| Crystal | Symmetry | Functional | σ_abs/V for a small spherical nanoparticle in water at λ = 400–700 nm [μm²/μm³] | σ_abs/V for a small spherical nanoparticle in water at λ = 700–1350 nm [μm²/μm³] |
|---|---|---|---|---|
| Ag4Lu | I4/m | r²SCAN | 18 | 4.2 |
| GaY4Se3 | Cmmm | r²SCAN | 23 | 11 |
| Zn6CuPd2 | P6/mmm | r²SCAN | 21 | 3.8 |
| Pd5In6 | Immm | r²SCAN | 25 | 4.3 |